Computed values

Task: estimate the r2SCAN result for the (10-17) BiMg2GaO6 surface (R3) (remark: may be polar).
Answer: surface formation energy 1.37 J/m2

Task: estimate the r2SCAN result for the (100) BeOsSi surface (I4mm) (8.9 Å film).
Answer: surface formation energy 3.05 J/m2

Task: estimate the r2SCAN result for the (010) Rb2Ag(SCN)3 surface (P21/c) (outermost layer Rb, subsurface N).
Answer: surface formation energy 0.18 J/m2

Task: estimate the r²SCAN+rVV10 result for the (100) Ta5AlSb2 surface (I4/mcm).
Answer: surface formation energy 1.98 J/m2

Q: What does r2SCAN give for the (11-1) AgAlSeS surface (Cc)?
A: The surface formation energy is 0.47 J/m2.

Q: What does r2SCAN give for the (001) surface of WAl (P4/nmm)?
A: The surface formation energy is 1.31 J/m2.

Q: What does r²SCAN+U give for the (112) surface of CrVO4-type VPO4 (Cmcm) (ending in O over O)?
A: The surface formation energy is 0.86 J/m2.

Task: estimate the LDA result for the (10-10) BaMg2FeH8 surface (P-3m1) (11.7 Å film).
Answer: surface formation energy 0.61 J/m2

Q: What does r2SCAN give for the (21-31) surface of Li6Mg (R-3)?
A: The surface formation energy is 0.56 J/m2.

Task: estimate the vdW-DF-C09 result for the (010) surface of BaPtBi3 (Pmn21) (19.6 Å film) (remark: doubtful: it includes the strain energy of another functional's geometry).
Answer: surface formation energy 0.54 J/m2

Q: What does r2SCAN give for the (11-2) Sr2CaLa2Zr3O12 surface (P1)?
A: The surface formation energy is 1.23 J/m2.

Q: What does r2SCAN give for the (001) MnP-type PdGe surface (Pnma)?
A: The surface formation energy is 1.15 J/m2.